First-principles data

Sr2FeWO6 (space group P-1) was studied in r2SCAN+U, where its electron effective mass along a equals 1.0 mₑ, its effective mass of electrons at an angle of 7° to the crystallographic b axis equals 3.4 mₑ and its electron effective mass me* at 7° from the (001) normal equals 16 mₑ.
neodymium lithium tetraphosphate (LiNdP4O12) (space group C2/c) was studied in r2SCAN, where its compression modulus equals 59 GPa.
Y5ZnGa2 (space group I4/mcm) was studied in r2SCAN, where its real permittivity ε′ at 633 nm equals -8.3 and its imaginary part of the dielectric function at 633 nm equals 10.
Co3Fe2RuO8 (space group Cm) was studied in PBE+U, where its max. atomic spin moment ms equals 4.170 μ_B.
Within r2SCAN, Co2Ni4Rh3 (space group P-1) is found to have a resistivity–mean free path product along the worst axis of 12.6 ×10⁻¹⁶ Ω m² and a spin polarization of the current of 63 %.
A neutral vacant Pd site in L12 PdCu3 (Pd-rich limit) was studied in r2SCAN, where its unrelaxed formation energy E_f equals 1.94 eV and its variation of the total magnetic moment equals 0.0 μ_B.
Within r2SCAN, Th2Zn17-type Y2Co17 is found to have a resistivity–mean free path product along the worst axis of 16.2 ×10⁻¹⁶ Ω m² and a spin polarization of the current of 82 %.
Al2GaN2As (space group P3m1) was studied in PET-OMat-S (machine-learned potential), where its compression modulus equals 116 GPa.
Within r2SCAN, Pb substituting for Si in glassy N0.5714Si0.4286 (site-averaged, EF at VBM, μ from fcc Pb and elemental Si) (remark: the same calculation in HSE06 failed its lab check in oxides; a learned potential made the glass) is found to have a formation energy for q = +1 of 6.44 eV, a formation energy for q = 0 of 6.39 eV, a formation energy for q = -1 of 7.57 eV and a formation energy for q = -2 of 8.75 eV.
Within BEEF-vdW, Sb3Se2 (space group R-3m) is found to have a min. optical phonon freq. at Γ (imag. as negative) of 30.44 cm^-1.
Within r2SCAN, Ni2PdPt3 (space group P4/mmm) is found to have a log-log slope of magnetic moment versus volume of 0.54 and a B of 230 GPa.
Na2PdH4 (space group P4/mmm) was studied in r2SCAN, where its cell volume per atom equals 12.7 Å^3/atom.
B11 ZrAg (space group P4/nmm) was studied in r2SCAN, where its formation energy from the elements equals -0.12 eV/atom.
Within r2SCAN+rVV10 with HSE06 band edges, HfNI on Bi2Te3 (remark: this method failed a lab check: barrier for holes) is found to have a hole barrier from Bi2Te3 into HfNI of -0.359 eV.
MnP-type molybdenum monoarsenide (space group Pnma) (gap: HSE06, wavelength: 365, period: 100, width: 30, height: 150) was studied in an index that was given by hand (remark: with an index that was given by hand), where its wire-grid extinction ratio (ER) at λ = 365 nm equals 33.9 dB, its wire-grid polarizer transmittance at 365 nm equals 65 %, its n (film, λ = 365 nm) equals 2.81 and its k (film, λ = 365 nm) equals 2.81.
Tl3Cd2VF9 (space group P-3m1) was studied in r2SCAN+U, where its absolute difference between majority- and minority-spin VBM energies equals 3.90 eV and its E_CBM(opposite spin) − E_CBM equals 0.05 eV.
Ti4C3O (space group Pm-3m) was studied in r2SCAN, where its net magnetization equals 0.00 μB per atom.
Within PET-MAD-S 1.6 (machine-learned potential), Na2In3Br4Cl (space group C2/m) is found to have a formation energy from the elements of -1.25 eV/atom.
Within r2SCAN, beta-TiCu3 is found to have a shear modulus of 58.0 GPa, an elastic modulus of 155 GPa, a Poisson's ratio of 0.34, a crystal density of 7.86 g/cc, a B of 159 GPa and a universal elastic anisotropy index of 0.58.
Within LAK, a two-dimensional crystal of chromium(III) oxide chloride (CrOCl) (uniaxial strain of +1% in the sheet plane, transverse to the shortest primitive vector, no Poisson relaxation) is found to have an IP of 6.83 eV.
Zr4W (space group I4/m) was studied in PBEsol, where its min. optical phonon freq. at Γ (imag. as negative) equals 93.36 cm^-1.
Within r2SCAN, chalcopyrite-ordered GaSb0.5As0.5 is found to have an average static dielectric constant of 15.1, a mean energy ⟨ħω⟩ of the polar phonon modes of 32 meV and a mean phonon energy of 20 meV.
BaSrSiS4 (space group P21/m) was studied in r2SCAN+rVV10, where its average Ba vibrational frequency ωav equals 81 cm^-1, its average Sr vibrational frequency ωav equals 108 cm^-1, its average Si vibrational frequency ωav equals 403 cm^-1 and its average S vibrational frequency ωav equals 229 cm^-1.
TiMoRe2 (space group Fm-3m) was studied in r2SCAN, where its compression modulus equals 291 GPa.
Na(BF4)2 (space group C2/m) was studied in r2SCAN+rVV10, where its hull distance equals 75 meV/atom, its cohesive energy equals 4.67 eV/atom and its crystal density equals 2.46 g/cc.
ZrCoGe2 (space group P4/nmm) was studied in SCAN, where its D(E) averaged from about 0.2 eV below to about 0.2 eV above EF equals 0.442 states/eV per atom.
Within MS1, KTlH2Cl4 (space group I422) is found to have a computed minimum vertical band gap of 4.726 eV.
ZrPtRuZn (space group F-43m) was studied in r2SCAN, where its cell volume per atom equals 15.7 Å^3/atom.
B2 MnZn was studied in r2SCAN, where its electronic density of states at the Fermi level N(EF) equals 0.38 per eV per atom.
The (01-12) surface plane of berlinite-type gallium orthophosphate (outermost layer O, subsurface O) was studied in r2SCAN, where its surface formation energy equals 0.75 J/m2.
Within r2SCAN with HSE06 band edges, Ni vacancy in Hf3Ni4Bi4 (space group I-42m) (in the growth that favours it most) is found to have a charge-state 0 formation energy (EF at the VB maximum) of 0.73 eV.
C14H14Cl2N2OCd (space group P-1) was studied in rVV10, where its formation energy from the elements equals -0.25 eV/atom.